1. GeAs2S2Te2 (R3m, No. 160): rVV10 unit cell volume (hexagonal axes) 533.8 Å³, number of atoms in the cell 21
2. GaLaSr2S5 (Pnma, No. 62): r2SCAN unit cell volume 884.9 Å³, number of atoms in the cell 36
3. MnV15 (Cmmm, No. 65): r2SCAN unit cell volume 418.0 Å³, number of atoms in the cell 32
4. KIn2CrF10 (Pmma): PBE+U unit cell volume (Z = 2) 407.7 Å³
5. Hf5TeSe7 (Cm, No. 8): MACE-MPA-0 (machine-learned potential) unit cell volume 630.8 Å³, number of formula units Z 2
6. Sc5Li4Po6Te4 (P-3m1, No. 164): r2SCAN+rVV10 unit cell volume 526.1 Å³, number of atoms in the cell 19
7. Cu2ZnGeSe3Te (Cm): PBEsol unit cell volume 363.1 Å³, number of formula units Z 2
8. strontium hafnate (Pnma, No. 62): SevenNet-l3i5 (machine-learned potential) unit cell volume (20 atoms) 277.7 Å³, volume per atom 13.88 Å³
9. platinum digermanide (Pnnm, No. 58): PBEsol unit cell volume 104.7 Å³, number of atoms in the cell 6
10. B4N2PAs (P3m1, No. 156): HSE03 unit cell volume 73.25 Å³, number of formula units Z 1, volume per atom 9.156 Å³
11. SnHfSe4 (P2/m, No. 10): optB88-vdW unit cell volume 161.5 Å³, number of formula units Z 1, volume per atom 26.91 Å³
12. Au3Ho (Pmma, No. 51): PBE unit cell volume 320.3 Å³, number of formula units Z 4, volume per atom 20.02 Å³
13. LaPt3Ga5 (Pnma): r2SCAN unit cell volume (Z = 4) 640.1 Å³, volume per atom 17.78 Å³
14. caesium periodate (Pnma, No. 62): r2SCAN unit cell volume 509.0 Å³, number of formula units Z 4
15. Nb7WCN5 (Amm2): SevenNet-l3i5 (machine-learned potential) unit cell volume 342.1 Å³, number of atoms in the cell 28, volume per atom 12.22 Å³
16. Hf2O (P42/mnm, No. 136): HISS unit cell volume 92.34 Å³, number of atoms in the cell 6